Simulation summary

| Crystal | Functional | Conventional cell volume (2 atoms) [Å³] | Volume per atom [Å³] |
|---|---|---|---|
| alpha-Ti | MACE-MPA-0 (machine-learned potential) | 34.56 | 17.28 |